DFT results

[DFT (r2SCAN)] YFeRuGe2 in I-4m2: elastic constant C11 = 200 GPa, elastic constant C12 = 103 GPa, elastic constant C13 = 99.3 GPa, elastic constant C33 = 202 GPa, elastic constant C44 = 62.2 GPa, elastic constant C66 = 73.0 GPa
[r2SCAN+rVV10] C₃₀H₂₆Cu₃N₄O₁₀ in P-1, No. 2: elastic constant C45 = -2.7 GPa, elastic constant C46 = -0.1 GPa, elastic constant C56 = 2.0 GPa
[DFT (r2SCAN)] Y₂NiSi₂ in C2/m, No. 12: elastic constant C44 = 77.8 GPa, elastic constant C55 = 60.4 GPa, elastic constant C66 = 76.1 GPa, elastic constant C15 = -9.5 GPa, elastic constant C25 = 4.5 GPa, elastic constant C35 = 1.9 GPa
[r2SCAN+rVV10] ZrGeTe₃Se in Cmc2₁, No. 36: elastic constant C11 = 94.9 GPa, elastic constant C12 = 13.1 GPa, elastic constant C13 = 12.7 GPa, elastic constant C22 = 28.4 GPa, elastic constant C23 = 12.9 GPa, elastic constant C33 = 71.6 GPa
[DFT (r2SCAN)] Rb₂CdP₂O₇ in P2₁/c, No. 14: elastic constant C46 = -1.8 GPa
[DFT (r2SCAN)] La₂Pd₂Ge in C2/c, No. 15: elastic constant C44 = 31.5 GPa, elastic constant C55 = 30.4 GPa, elastic constant C66 = 30.6 GPa, elastic constant C15 = -7.6 GPa, elastic constant C25 = 12.7 GPa, elastic constant C35 = -3.8 GPa
[r2SCAN+rVV10 and r2SCAN] TeS in P212121: elastic constant C11 = 25.8 GPa, elastic constant C12 = 2.2 GPa, elastic constant C13 = 7.7 GPa, elastic constant C22 = 11.0 GPa, elastic constant C23 = 11.0 GPa, elastic constant C33 = 20.2 GPa
[r2SCAN and HSE06] Ca₄GdO(BO₃)₃ (gadolinium calcium oxyborate) in Cm, No. 8: elastic constant C46 = 4.5 GPa
[DFT (r2SCAN)] Ca₃PtZn₃ in C2/m, No. 12: elastic constant C11 = 58.7 GPa, elastic constant C12 = 37.8 GPa, elastic constant C13 = 25.7 GPa, elastic constant C22 = 59.7 GPa, elastic constant C23 = 42.0 GPa, elastic constant C33 = 72.7 GPa
[r2SCAN+rVV10] C₁₁H₁₂Cl₂ in P-1, No. 2: elastic constant C24 = 3.0 GPa, elastic constant C25 = -0.2 GPa, elastic constant C26 = 0.9 GPa, elastic constant C34 = 0.6 GPa, elastic constant C35 = 0.1 GPa, elastic constant C36 = 1.6 GPa
[r2SCAN+rVV10] Sr₂SnGeSe₅ in Cmc2₁, No. 36: elastic constant C11 = 85.5 GPa, elastic constant C12 = 32.0 GPa, elastic constant C13 = 36.3 GPa, elastic constant C22 = 52.9 GPa, elastic constant C23 = 25.7 GPa, elastic constant C33 = 51.6 GPa
[r2SCAN+rVV10] CaBiAuSe₃ in P2₁/m, No. 11: elastic constant C11 = 90.2 GPa, elastic constant C12 = 48.9 GPa, elastic constant C13 = 26.7 GPa, elastic constant C22 = 108 GPa, elastic constant C23 = 26.0 GPa, elastic constant C33 = 82.3 GPa
[DFT (r2SCAN)] Y5Mg4Al in P4/mmm: elastic constant C11 = 65.9 GPa, elastic constant C12 = 35.6 GPa, elastic constant C13 = 40.1 GPa, elastic constant C33 = 64.4 GPa, elastic constant C44 = 53.7 GPa, elastic constant C66 = 45.6 GPa
[DFT (r2SCAN)] ScPdAl₂ in Cmcm, No. 63: elastic constant C11 = 198 GPa, elastic constant C12 = 72.4 GPa, elastic constant C13 = 97.0 GPa, elastic constant C22 = 190 GPa, elastic constant C23 = 72.1 GPa, elastic constant C33 = 155 GPa
[DFT (r2SCAN)] AgAuSe₂ in P2₁/c, No. 14: elastic constant C11 = 66.8 GPa, elastic constant C12 = 41.6 GPa, elastic constant C13 = 41.3 GPa, elastic constant C22 = 43.6 GPa, elastic constant C23 = 34.9 GPa, elastic constant C33 = 71.7 GPa
[DFT (r2SCAN)] GaPOS₃ in P1, No. 1: elastic constant C45 = 2.9 GPa, elastic constant C46 = 3.4 GPa, elastic constant C56 = -2.1 GPa
[DFT (r2SCAN)] Sr3Ag2O5 in Immm: elastic constant C11 = 139 GPa, elastic constant C12 = 29.3 GPa, elastic constant C13 = 38.3 GPa, elastic constant C22 = 244 GPa, elastic constant C23 = 104 GPa, elastic constant C33 = 238 GPa
[DFT (r2SCAN)] Y3O4Cl in Cmcm: elastic constant C11 = 171 GPa, elastic constant C12 = 69.4 GPa, elastic constant C13 = 67.0 GPa, elastic constant C22 = 197 GPa, elastic constant C23 = 79.9 GPa, elastic constant C33 = 207 GPa
[DFT (r2SCAN)] WFe₂B in Cmcm, No. 63: elastic constant C44 = 151 GPa, elastic constant C55 = 197 GPa, elastic constant C66 = 197 GPa
[r2SCAN+U] LiMn₄O₈ in P2₁2₁2₁, No. 19: elastic constant C44 = 81.4 GPa, elastic constant C55 = 81.1 GPa, elastic constant C66 = 91.3 GPa
[DFT (r2SCAN)] MnPd₉Bi₂ in P4/mmm, No. 123: elastic constant C11 = 203 GPa, elastic constant C12 = 123 GPa, elastic constant C13 = 123 GPa, elastic constant C33 = 192 GPa, elastic constant C44 = 60.8 GPa, elastic constant C66 = 60.2 GPa
[DFT (r2SCAN)] Ba₅Pt₂Ge in I4/mcm, No. 140: elastic constant C11 = 47.5 GPa, elastic constant C12 = 25.9 GPa, elastic constant C13 = 21.3 GPa, elastic constant C33 = 39.7 GPa, elastic constant C44 = 13.9 GPa, elastic constant C66 = 9.4 GPa
[r2SCAN+U] CoSbAsO₆ in P-31c, No. 163: elastic constant C11 = 345 GPa, elastic constant C12 = 164 GPa, elastic constant C13 = 75.4 GPa, elastic constant C33 = 185 GPa, elastic constant C44 = 56.7 GPa, elastic constant C15 = -7.4 GPa
[DFT (r2SCAN)] SrZn₂Ga₅ in Immm, No. 71: elastic constant C11 = 84.0 GPa, elastic constant C12 = 34.6 GPa, elastic constant C13 = 36.1 GPa, elastic constant C22 = 148 GPa, elastic constant C23 = 37.2 GPa, elastic constant C33 = 105 GPa